DFT results

the study of adsorption in HSE06+D4 (starting from r2SCAN+rVV10's structures) predicts that the (100) surface of La4SnTe3 [I4/mmm] has an adsorption energy of H by HSE06+D4 of 0.07 eV.